Simulation summary

We ran DFT-r2SCAN on Ca2ZnGa3 (Cm) and found that its single-crystal elastic constant C46 is 12.3 GPa.